## KIrF6 in R-3
r2SCAN meta-GGA results
remark: has imaginary modes; without LO-TO splitting
top optical phonon: 664 cm-1